Calculated properties

## Ni7GaP2 [I4/mmm]
r²SCAN results
resistivity–mean free path product along the worst axis: 17.6 ×10⁻¹⁶ Ω m²

## Sr2PdSn3 [Cm]
r²SCAN results
resistivity–mean free path product along the worst axis: 60.7 ×10⁻¹⁶ Ω m²

## Co2Ir [P6/mmm]
r²SCAN results
resistivity–mean free path product along the worst axis: 11.3 ×10⁻¹⁶ Ω m²
current spin polarization: 14 %

## TiTaGe2As2 [P4mm]
r²SCAN results
resistivity–mean free path product along the worst axis: 71.0 ×10⁻¹⁶ Ω m²

## Y2PtGa [P4/mmm]
r²SCAN results
resistivity–mean free path product along the worst axis: 15.4 ×10⁻¹⁶ Ω m²

## Ba2CoIr [R3m]
r²SCAN+rVV10 results
resistivity–mean free path product along the worst axis: 58.6 ×10⁻¹⁶ Ω m²
current spin polarization: 14 %

## Ti8AlC4 [I4/m]
r²SCAN results
resistivity–mean free path product along the worst axis: 31.1 ×10⁻¹⁶ Ω m²

## Y4NiTe2Se [P2/m]
r²SCAN+rVV10 results
resistivity–mean free path product along the worst axis: 42.7 ×10⁻¹⁶ Ω m²